DFT results

Hf2Ru6B [Fm-3m]
functional: SevenNet-0 (machine-learned potential)
cell volume V: 528.4 Å³
number of atoms in the cell: 36

InGaBAlP₄ [Pm]
functional: DFT (r2SCAN)
volume of the conventional unit cell (Z = 2): 306.7 Å³
volume per atom: 19.17 Å³

RuPt [Pmma]
functional: DFT (r2SCAN)
unit cell volume (Z = 2): 57.84 Å³
volume per atom: 14.46 Å³

CsNaHI [P4mm]
functional: WC
unit-cell volume (Z = 1): 143.4 Å³
volume per atom: 35.84 Å³

PtHgPb4 [I422]
functional: rSCAN
cell volume (12 atoms): 314.8 Å³

LaAg₂Al₂ [I4/mmm]
functional: DFT (r2SCAN)
unit cell volume: 215.1 Å³
number of atoms in the cell: 10
volume per atom: 21.51 Å³

Li₃PdF₅ [Cmcm]
functional: DFT (r2SCAN)
volume of the conventional unit cell: 373.3 Å³
number of formula units Z: 4

LaSc₂Ir₉ [R-3m]
functional: DFT (r2SCAN)
conventional cell volume (hexagonal axes, Z = 3): 617.4 Å³
volume per atom: 17.15 Å³